Compound & Space group & Functional & Result \\
\hline
Hg₂Ge₂Sb₃P & #5 & PBEsol & cell volume 456.1 Å³; number of atoms in the cell 16 \\
MnPt8 & Immm & r2SCAN & cell volume (18 atoms) 272.9 Å³; volume per atom 15.16 Å³ \\
Ni₅Ba₂Ge₄ & #12 & r2SCAN & cell volume 420.9 Å³; number of formula units Z 2; volume per atom 19.13 Å³ \\
K₂SeS & #186 & PBEsol & cell volume 248.2 Å³; number of formula units Z 2 \\
BaCaO₄ & #2 & PBE0 & cell volume 90.72 Å³; number of formula units Z 1 \\
simple cubic Sb & - & PBE & cell volume (1 atom) 30.22 Å³ \\
CuPdZr₂ & #38 & r2SCAN & cell volume (Z = 2) 146.6 Å³ \\
Ta3Mn & P4/mmm & r2SCAN+rVV10 & cell volume (Z = 1) 64.06 Å³ \\